r2SCAN meta-GGA gives rhombohedral Ca<sub>3</sub>Ni<sub>2</sub>Pt<sub>7</sub> (R-3m) an electrons per atom (filled shells, Ni 3d) of 8.9, a band centre from the Fermi level (filled shells, Ni 3d) of -1.59 eV, an electrons per atom (filled shells, Pt 5d) of 9.1 and a band centre from the Fermi level (filled shells, Pt 5d) of -3.44 eV. r2SCAN meta-GGA predicts that cubic Ho<sub>3</sub>Os<sub>4</sub>Ge<sub>13</sub> (Pm-3n) has an electrons per atom (filled shells, Ho 5d) of 2.1, a band centre from the Fermi level (filled shells, Ho 5d) of -3.21 eV, an electrons per atom (filled shells, Os 5d) of 7.2, a band centre from the Fermi level (filled shells, Os 5d) of -2.83 eV, an electrons per atom (filled shells, Ge 4s) of 1.4 and a band centre from the Fermi level (filled shells, Ge 4s) of -8.54 eV.